[r²SCAN+U] YMnW2O8 [P1]: CBM effective mass = 6.70 m₀
[r²SCAN] Ba3TeO6 [Fm-3m]: CBM effective mass = 0.42 m₀